First-principles data

[GGA-PBEsol] monoclinic Sc2AlN3 [C2/m]: volume of the unit cell = 245.7 Å³, number of atoms in the cell = 24, volume per atom = 10.24 Å³
[rev-vdW-DF2] trigonal HfPtSe2Te2 [P3m1]: volume of the unit cell (6 atoms) = 154.0 Å³
[r²SCAN] orthorhombic CoNi3Cu3 [Imm2]: volume of the unit cell (Z = 2) = 153.1 Å³, volume per atom = 10.94 Å³
[HSE06] rhombohedral LiYTi2O6 [R3]: volume of the unit cell (hexagonal axes, 30 atoms) = 325.3 Å³, volume per atom = 10.84 Å³
[r²SCAN] TiO2 [Pnma]: volume of the unit cell (12 atoms) = 196.3 Å³, volume per atom = 16.36 Å³
[BEEF-vdW] tetragonal LaCdIn5 [P4/mmm]: volume of the unit cell (7 atoms) = 202.1 Å³
[vdW-DF3-opt1] MoSeTe [Pm]: volume of the unit cell = 138.8 Å³, number of formula units Z = 2
[r2SCAN+SOC] monoclinic InAl2N3 [Cc]: volume of the unit cell (24 atoms) = 285.8 Å³
[r²SCAN] rhombohedral Na4CePu3S8 [R-3m]: volume of the unit cell (hexagonal axes, 48 atoms) = 1157 Å³
[r²SCAN] IrPtCu [P4/nmm]: volume of the unit cell (Z = 2) = 82.08 Å³, volume per atom = 13.68 Å³
[GGA-PBEsol] tetragonal Fe2Co [I4/mmm] (remark: not the ground state): volume of the unit cell (6 atoms) = 63.22 Å³
[PBE+D3(BJ)] trigonal Ga2NP [P3m1]: volume of the unit cell = 117.4 Å³, number of formula units Z = 2
[r²SCAN] monoclinic TaNi3: volume of the unit cell = 192.0 Å³, number of atoms in the cell = 16
[GGA-PBEsol] L12-ordered Fe3Au: volume of the unit cell (4 atoms) = 51.04 Å³
[r²SCAN] orthorhombic Mg2STe [Fdd2]: volume of the unit cell = 882.6 Å³, number of formula units Z = 8
[GGA-PBEsol] cubic HfFeHg4 [F-43m]: volume of the unit cell (Z = 4) = 483.2 Å³
[SevenNet-l3i5+D3(BJ) (machine-learned potential)] tetragonal NaBiSn2O6 [P4/mmm]: volume of the unit cell = 132.7 Å³, number of atoms in the cell = 10
[r²SCAN] ZrSi3O8 [Immm]: volume of the unit cell = 218.4 Å³, number of atoms in the cell = 24
[r²SCAN] D019 V3Sn: volume of the unit cell (8 atoms) = 122.9 Å³, volume per atom = 15.37 Å³
[r²SCAN] orthorhombic Sc2Fe3Si3 [Cmcm]: volume of the unit cell = 470.1 Å³, number of formula units Z = 4
[SevenNet-0 (machine-learned potential)] orthorhombic MnAuCoNi5 [Pmmm]: volume of the unit cell = 94.65 Å³, number of atoms in the cell = 8, volume per atom = 11.83 Å³
[PET-MAD-S 1.6 (machine-learned potential)] monoclinic TaNb3V [Cm]: volume of the unit cell (Z = 2) = 173.4 Å³
[r²SCAN] Y4Ni2In5 [P2/m]: volume of the unit cell = 256.9 Å³, number of formula units Z = 1, volume per atom = 23.35 Å³
[GGA-PBE] cubic Ni2AlGe [Fm-3m]: volume of the unit cell (Z = 4) = 198.0 Å³